- Mg3Hg2O5 (C2/m): PET-OMat-S (machine-learned potential) lowest zone-center optical phonon frequency (negative if imaginary) -130.1 1/cm
- triclinic FeSnF₄ (P1̄, triclinic), (101) slab, top layer F, then Fe, from the bulk band edges: r2SCAN+U surface IP 5.3 eV
- hexagonal La₃NiInS₇ (P6₃, hexagonal): r2SCAN shifted to the HSE06 gap refractive index n (λ → ∞) 2.45, ion-clamped dielectric constant 6.00, refractive index at 589 nm 2.58, long-wavelength Δn 0.027, birefringence at a wavelength of 589 nm 0.053, Abbe number V_d 14
- AgCd2AlSe4 (I-42m): HSE theoretical band-gap energy 1.9 eV